First-principles data

monoclinic Li3NbO4 in P2/c, V_Li, crystallographic site 2f, (x, y, z) = (0.5, 0.87, 0.25) by r²SCAN with HSE06 band edges (remark: further charges may be stable) → transition level above valence band (0/-1) 1.06 eV, transition level below conduction band (0/-1) 4.41 eV